First-principles data

r2SCAN+rVV10 gives Ba2BiInSe5 in Cmc21, no. 36 a unit cell volume of 1093 Å³ and a number of atoms in the cell of 36. vdW-DF-cx gives YInO3 in R32, no. 155 a conventional cell volume (hexagonal axes) of 416.3 Å³ and a number of formula units Z of 6. optB86b-vdW gives LiLuNiGe in F-43m a unit-cell volume (16 atoms) of 236.7 Å³. DFT-PBEsol gives Mg2Cd in Fm-3m, no. 225 a volume of the unit cell (Z = 4) of 295.5 Å³. EAM (force field) predicts that Ta3W2 in R-3m, no. 166 has a unit-cell volume (hexagonal axes, 15 atoms) of 256.2 Å³ and a volume per atom of 17.08 Å³. r2SCAN+SOC predicts that FrLiHgTeSe in C2221 has a volume of the conventional unit cell (Z = 4) of 647.9 Å³. MS0 gives LiCuAl2Te4 in I-4, no. 82 a unit-cell volume of 452.6 Å³ and a number of formula units Z of 2. SevenNet-l3i5 (machine-learned potential) predicts that Ga5P4As in R3m, no. 160 has a conventional cell volume (hexagonal axes) of 640.6 Å³ and a number of formula units Z of 3. r2SCAN+rVV10 gives CrPSe3 in C2/m, no. 12 a conventional cell volume of 880.8 Å³, a number of formula units Z of 8 and a volume per atom of 22.02 Å³. DFT-r2SCAN gives TiNb3N4 in Pm-3m a volume of the conventional unit cell (8 atoms) of 83.68 Å³. EAM (force field) predicts that TiCuAl2 in P4/mmm, no. 123 (remark: doubtful: it relaxed to a cell whose proportions differ from the given one's by over 8%) has a unit-cell volume of 63.25 Å³ and a number of atoms in the cell of 4. r2SCAN+U predicts that CuFe3O6 in R3, no. 146 has a cell volume (hexagonal axes, 30 atoms) of 298.8 Å³ and a volume per atom of 9.960 Å³. SevenNet-0 (machine-learned potential) gives Mg2Si2SbPAs2 in P1, no. 1 a cell volume of 394.3 Å³ and a number of atoms in the cell of 16. DFT-r2SCAN gives Ba5AlI4 in I4/m, no. 87 a volume of the conventional unit cell (20 atoms) of 895.0 Å³. r2SCAN+rVV10 gives 2H-WTe2 a cell volume V of 155.0 Å³ and a number of atoms in the cell of 6. DFT-r2SCAN predicts that NaMn2O4 in Imma has a conventional cell volume (28 atoms) of 308.3 Å³ and a volume per atom of 11.01 Å³. PET-OMAD-S (machine-learned potential) predicts that Si3Sb4 in P63/m, no. 176 has a volume of the unit cell (14 atoms) of 436.8 Å³. DFT-r2SCAN predicts that CaCd3Zn4Al4As4S8 in R3m, no. 160 has a unit cell volume (hexagonal axes) of 1560 Å³, a number of formula units Z of 3 and a volume per atom of 21.66 Å³. DFT-PBEsol gives MgVCl6 in R-3 a volume of the unit cell (hexagonal axes) of 508.5 Å³ and a number of atoms in the cell of 24. DFT-r2SCAN predicts that Sr2YF7 in Cm, no. 8 has a unit cell volume (Z = 10) of 1389 Å³ and a volume per atom of 13.89 Å³. r2SCAN+rVV10 gives Ge2SbBiS5 in P3m1 a cell volume V of 204.3 Å³ and a number of formula units Z of 1. DFT-r2SCAN gives In4Au8BiSb3 in Fmm2, no. 42 a cell volume (64 atoms) of 1491 Å³. DFT-r2SCAN predicts that EuRh4SbAs2 in P4/mmm, no. 123 has a cell volume of 146.2 Å³ and a number of atoms in the cell of 8. r2SCAN+rVV10 gives LaBi2Pb in P4/mmm, no. 123 a unit cell volume (4 atoms) of 123.3 Å³.